DFT results

Compound  Symmetry  Case  Theory  Remark  Formation energy with Fermi level in mid gap [eV]
β-germanium disulfide  P21/c, #14  point defect Ge_i, in the growth limit that most favours this defect  r²SCAN+rVV10 with HSE06 band edges  further charges may be stable  1.31
strontium thioaluminate  Fddd, #70  point defect Si_Al, 32h position, fractional coordinates 0.12, 0.26, 0.75, optimal growth conditions for forming this defect  r²SCAN with HSE06 band edges  further charges may be stable  0.33
low carnegieite (NaAlSiO4)  -  point defect P_Si, Wyckoff site 4a, (x, y, z) = (0.03, 0.44, 0.62), atomic chemical potentials minimizing the defect formation energy  r²SCAN with HSE06 band edges  further charges may be stable  -0.30
CaAgP  P-62m  interstitial H, in the growth that favours it most  r²SCAN with HSE06 band edges  -  1.76
CsErCdTe3  Cmcm  Ba on Cs's site, in the growth that favours it most  r²SCAN+rVV10 with HSE06 band edges  -  0.72
C12H12CaN2O8  P21/c, #14  point defect Vac_O, position 4e, fractional coordinates 0.46, 0.58, 0.28, with the crystal's decomposition phases as atomic reservoirs  r²SCAN+rVV10 with HSE06 band edges  Its formation energy is below zero at every Fermi level, so either the crystal takes up this defect in bulk, or a competing phase that would limit it isn't listed  -1.53
AgHg2GaS4  I-42m, #121  point defect Mg_Ga, in the growth limit that most favours this defect  r²SCAN with HSE06 band edges  -  0.68
Li2HfF6  P-31m  O on F's site, in the growth that favours it most  r²SCAN with HSE06 band edges  -  1.54
chalcopyrite BeSnP2  -  point defect Pr_Sn, in the growth limit that most favours this defect  r²SCAN with HSE06 band edges  further charges may be stable  2.41
orthorhombic MgSiN2  Pna21  Fe on Mg's site, in the growth that favours it most  r²SCAN with HSE06 band edges  -  0.94
CdGaPS  R3m, #160  point defect Li_Cd, in the growth limit that most favours this defect  r²SCAN with HSE06 band edges  further charges may be stable  0.42
stibioclaudetite (SbAsO3)  P21/c  Ge on As's site, in the growth that favours it most  r²SCAN+rVV10 with HSE06 band edges  further charges may be stable  1.51